When Pb2CdO2I2 in C2/m is calculated with rVV10, the cell volume V (Z = 2) is 368.6 Å³.
We ran rSCAN on In$_{2}$MgGeN$_{4}$ in Pm, No. 6 and found that its cell volume V is 110.2 Å³ and its number of atoms in the cell is 8.
When Al$_{2}$CuLiSe$_{4}$ in Pc, No. 7 is calculated with hybrid DFT (HSE06), the cell volume V (16 atoms) is 360.8 Å³.
We ran DFT-PBEsol on Ga$_{2}$MgO$_{4}$ in I4/mmm, No. 139 and found that its cell volume V is 147.9 Å³ and its number of formula units Z is 2.
We ran DFT-PBEsol on PbSnCd$_{2}$As$_{2}$Sb$_{2}$ in C2, No. 5 and found that its cell volume V is 508.7 Å³ and its number of formula units Z is 2.
When SrHg in Pm-3m is calculated with DFT-PBEsol, the cell volume V is 60.35 Å³, the number of atoms in the cell is 2 and the volume per atom is 30.17 Å³.
We ran DFT (r2SCAN) on Tl$_{2}$S$_{3}$ in Cmc2$_{1}$, No. 36 and found that its cell volume V (Z = 4) is 542.8 Å³.
When AlBN$_{2}$ in R3m, No. 160 is calculated with DFT (r2SCAN), the cell volume V (hexagonal axes) is 98.43 Å³ and the number of formula units Z is 3.
We ran MACE-MPA-0 (machine-learned potential) on Sr2NbTiO6 in P4/mmm and found that its cell volume V is 129.9 Å³ and its number of atoms in the cell is 10.
When Al$_{3}$Pt$_{2}$Si in Pmma, No. 51 is calculated with DFT (r2SCAN), the cell volume V is 200.3 Å³ and the number of atoms in the cell is 12.
We ran DFT-PBEsol on TlErSe$_{2}$ in R-3m, No. 166 and found that its cell volume V (hexagonal axes, 12 atoms) is 327.9 Å³.
We ran HSE06+D3 on GeSb4Se7 in P-3m1 and found that its cell volume V is 296.4 Å³, its number of formula units Z is 1 and its volume per atom is 24.70 Å³.
We ran DFT (r2SCAN) on Ba2AgAu2 in C2/m and found that its cell volume V is 621.4 Å³ and its number of atoms in the cell is 20.
When Zn$_{4}$HgSe$_{5}$ in R3m, No. 160 is calculated with r2SCAN+rVV10, the cell volume V (hexagonal axes, 30 atoms) is 708.6 Å³ and the volume per atom is 23.62 Å³.
When PuAcK$_{2}$O$_{6}$ in P2$_{1}$/c, No. 14 is calculated with DFT (r2SCAN), the cell volume V is 342.6 Å³, the number of atoms in the cell is 20 and the volume per atom is 17.13 Å³.
We ran DFT (r2SCAN) on K$_{2}$GeTeO$_{6}$ in R3, No. 146 and found that its cell volume V (hexagonal axes, 30 atoms) is 427.2 Å³ and its volume per atom is 14.24 Å³.
We ran r2SCAN+rVV10 on Au3Ag2 in C2/m and found that its cell volume V (10 atoms) is 170.9 Å³.
When Ta$_{5}$C$_{6}$ in P6$_{3}$/mcm, No. 193 is calculated with SevenNet-0 (machine-learned potential), the cell volume V is 265.2 Å³ and the number of atoms in the cell is 22.
When La3Cu3As4 in I-43d is calculated with DFT (r2SCAN), the cell volume V (40 atoms) is 841.2 Å³.
We ran r2SCAN+rVV10 on FeRb$_{3}$S$_{3}$ in P2$_{1}$/c, No. 14 and found that its cell volume V is 827.4 Å³ and its number of atoms in the cell is 28.
When ZnPtSrAs$_{2}$ in I-4m2, No. 119 is calculated with DFT (r2SCAN), the cell volume V (Z = 2) is 206.9 Å³.
When Rh$_{3}$Ca$_{2}$P$_{2}$ in C2/m, No. 12 is calculated with DFT (r2SCAN), the cell volume V (14 atoms) is 244.6 Å³.
When Ru2GeSi in P21 is calculated with MACE-MPA-0 (machine-learned potential), the cell volume V is 111.6 Å³, the number of atoms in the cell is 8 and the volume per atom is 13.95 Å³.
When Ir$_{2}$FeMo in Pmmm, No. 47 is calculated with DFT-PBEsol (remark: not the ground state), the cell volume V is 54.65 Å³ and the number of formula units Z is 1.